Computed values

When Nb1 O6 Sn1 Sr2 in #87 is calculated with r2SCAN, the unit cell volume is 272.8 Å³ and the number of atoms in the cell is 20.
We ran MS1 on C6 Mo1 Si4 Zr1 in #25 and found that its unit cell volume (12 atoms) is 140.8 Å³.
We ran r2SCAN on Mo1 N2 V1 in #194 and found that its conventional cell volume is 73.68 Å³ and its number of formula units Z is 2.
When Ag16 Cu8 P8 Po1 S31 in #1 is calculated with r2SCAN, the volume of the conventional unit cell is 1290 Å³, the number of atoms in the cell is 64 and the volume per atom is 20.16 Å³.
When ZrRh4In3 in I4/mmm is calculated with r2SCAN, the cell volume V (16 atoms) is 266.9 Å³ and the volume per atom is 16.68 Å³.
We ran r2SCAN on CaU2O6 in Immm and found that its unit cell volume is 231.1 Å³ and its number of formula units Z is 2.
We ran r2SCAN on Cs4Li4Cu2Ga2Se5S3 in P2 and found that its unit cell volume (40 atoms) is 1006 Å³.
We ran PET-OMat-S (machine-learned potential) on Cd3 Hg1 S2 Te2 in #156 and found that its volume of the conventional unit cell (16 atoms) is 500.6 Å³.